1. Sn<sub>4</sub>S<sub>3</sub>Se<sub>2</sub>Te<sub>3</sub> (P3m1): OFR2 DOS near E<sub>F</sub> (about ±0.4 eV) 0.258 states/eV per atom
2. Hg<sub>3</sub>CdO<sub>4</sub> (R-3m), (10-11)-oriented surface: r²SCAN+rVV10 E<sub>surf</sub> 0.6 J m⁻²